Calculated properties

Calculations on Li6Si2O7 (space group P-421m) with r2SCAN yield a cell volume V of 285.9 Å³ and a number of atoms in the cell of 30.

With PBE+D3(BJ), we obtain for CdMgAsCl (space group P-6m2) a cell volume V of 100.1 Å³ and a number of formula units Z of 1.

Calculations on Al6 Cu3 Rh1 (space group P3m1, trigonal) with r2SCAN yield a cell volume V of 147.9 Å³ and a number of formula units Z of 1.

With PET-OMAD-S (machine-learned potential), we obtain for Ge1 O4 Sn1 (space group Pmn21, orthorhombic) a cell volume V of 129.3 Å³, a number of atoms in the cell of 12 and a volume per atom of 10.77 Å³.